Computed values

formula; space group; theory; remark; result
zinc silicon arsenide; #160; r2SCAN; -; "volume of the unit cell (hexagonal axes) 261.4 Å³; number of atoms in the cell 12; volume per atom 21.78 Å³"
MoTc₂Ge; #131; r2SCAN; -; "volume of the unit cell 115.8 Å³; number of formula units Z 2"
SiGe; #156; r2SCAN; -; cell volume (8 atoms) 170.4 Å³
Sr₂ZnN₂; #69; PBEsol; doubtful: it relaxed to a cell whose proportions differ from the given one's by over 8%; "unit cell volume 372.2 Å³; number of atoms in the cell 20"
AgSn; #65; r2SCAN; -; "cell volume 287.3 Å³; number of formula units Z 6"
MnFePd₂; #123; r2SCAN; -; volume of the conventional unit cell (4 atoms) 57.20 Å³
NiPd₃O₈; #166; r2SCAN; -; unit cell volume (hexagonal axes, Z = 3) 441.7 Å³
LaY₂P; #166; r²SCAN+rVV10; -; "unit cell volume (hexagonal axes) 371.2 Å³; number of formula units Z 3; volume per atom 30.93 Å³"
antifluorite lithium selenide; #225; r²SCAN+rVV10; -; conventional cell volume (Z = 4) 211.9 Å³
Sc₂Ni₂Ge; #71; r2SCAN; -; "volume of the conventional unit cell 156.4 Å³; number of formula units Z 2"
InBPSb; #17; PET-MAD-S 1.6 (machine-learned potential); doubtful: it relaxed to a cell whose proportions differ from the given one's by over 8%; "cell volume V 167.9 Å³; number of atoms in the cell 8"
YCu₃O₃; #129; r2SCAN; -; "volume of the conventional unit cell 172.6 Å³; number of formula units Z 2"
hcp hafnium; #194; vdW-DF2; -; "unit cell volume 46.94 Å³; number of atoms in the cell 2; volume per atom 23.47 Å³"
Sc₄FeAl₃; #123; SevenNet-0 (machine-learned potential); -; cell volume (Z = 1) 148.8 Å³
Ca2GdTaO6; Pc; r2SCAN; -; "volume of the conventional unit cell 263.2 Å³; number of formula units Z 2"
YAlBN3; P3m1; PET-OMAD-S (machine-learned potential); -; "conventional cell volume 66.99 Å³; number of formula units Z 1; volume per atom 11.16 Å³"
SbGaSe₂Te; #12; PBE+D3(BJ); -; "unit cell volume 507.7 Å³; number of formula units Z 4; volume per atom 25.38 Å³"
CdPa₂NpO₈; #119; r2SCAN; -; "unit cell volume 313.0 Å³; number of formula units Z 2"
In₅GaP₃As₃; #8; LDA; -; "volume of the unit cell (Z = 2) 607.2 Å³; volume per atom 25.30 Å³"
HfTe; P-6m2; r2SCAN; -; "volume of the conventional unit cell 46.88 Å³; number of atoms in the cell 2"
Sb4SSeTe4; Pm; r²SCAN+D3(BJ); -; "cell volume V 302.5 Å³; number of atoms in the cell 10; volume per atom 30.25 Å³"
C40 tantalum disilicide; #181; PBEsol; -; "unit cell volume 128.7 Å³; number of formula units Z 3"
Sr₂Mg₂Au₂SiGe₃; #5; r²SCAN+SOC; -; "unit-cell volume 425.8 Å³; number of atoms in the cell 20; volume per atom 21.29 Å³"
Ta₇Cr; #166; r2SCAN; -; "unit cell volume (hexagonal axes) 841.0 Å³; number of formula units Z 6"